Li₅TiNAs₂ (space group P4/mmm, #123)
functional: MACE-MPA-0 (machine-learned potential)
volume of the conventional unit cell: 125.5 Å³
number of atoms in the cell: 9